Simulation summary

## BiRh2Te2 [P63/mmc]
r2SCAN+rVV10 results
states at the Fermi level: 0.40 per eV per atom